[r2SCAN] intermetallic MnFeGa2 [Pmmm]: modulus of elasticity in shear = 69 GPa, Young's modulus = 173 GPa